Computed values

HSE predicts that GdSbO4 in P2/c has a directionally averaged hole effective mass (harmonic mean) of 1.706 m_0, a GH of 68.46 GPa, a Hill Young's modulus EH of 173.0 GPa, a max. atomic spin moment ms of 6.927 μ_B, a Poisson's ratio from the Hill-averaged bulk and shear moduli of 0.264 and a speed of sound (longitudinal, polycrystalline) of 5.398 km s⁻¹.

r²SCAN predicts that MgCuAgHfTe4 in I-4 has a directionally averaged hole effective mass (harmonic mean) of 1.381 m_0, a maximum zone-centre vibrational frequency of the computational cell of 230.5 cm-1 and a mixing energy relative to MgCu₂HfTe₄ and MgAg₂HfTe₄ in the I4̄2m structure of -2.117 meV/atom.

OFR2 gives Ca₂GeSe₃ in No. 164 a directionally averaged hole effective mass (harmonic mean) of 0.637 m_0.

r²SCAN gives CuZnGaS₃ in No. 8 a directionally averaged hole effective mass (harmonic mean) of 0.518 m_0, a GH of 37.05 GPa, a Hill Young's modulus EH of 96.57 GPa, a Poisson's ratio from the Hill-averaged bulk and shear moduli of 0.303, a speed of sound (longitudinal, polycrystalline) of 5.521 km s⁻¹ and a transverse wave speed cT in a polycrystalline solid of 2.933 km s⁻¹.

LAK predicts that WO₃ in No. 113 (remark: doubtful) has a directionally averaged hole effective mass (harmonic mean) of 1.681 m_0.

r²SCAN predicts that Rb₂SrSn₂Se₄ in No. 12 (remark: doubtful) has a directionally averaged hole effective mass (harmonic mean) of 0.634 m_0.

r2SCAN+D3(BJ)+SOC predicts that a two-dimensional structure of Sn₂PtS₆ in No. 12 (1-layer slab) has a directionally averaged hole effective mass (harmonic mean) of 0.514 m_0.

r²SCAN gives BaAgAuSiTe₃Se in No. 1 a directionally averaged hole effective mass (harmonic mean) of 0.321 m_0.